- Th2Zr3B10 (space group P6/mmm): DFT (r2SCAN) calculated band gap 0.00 eV
- fluorite silica: PBE0 calculated band gap 4.23 eV [experiment: SiO2 (amorphous, fused silica): band gap 9.0 eV (298 K)]
- Sn2SiSF6 (space group P1): hybrid DFT (HSE06) calculated band gap 3.45 eV
- AgCoS2 (space group R-3m): hybrid DFT (HSE06) calculated band gap 1.25 eV
- NaBaLuF6 (space group P1): DFT (r2SCAN) calculated band gap 6.63 eV
- Ta3Fe5B2 (space group P4/mbm), no spin: DFT-PBE calculated band gap 0.00 eV
- manganese selenide (MnSe) (space group Cmcm): DFT-PBE calculated band gap 0.00 eV [experiment: MnSe (NaCl type, Fm-3m): band gap 2.5 eV]
- SrRuIr2B2 (space group Cmmm): DFT (r2SCAN) calculated band gap 0.00 eV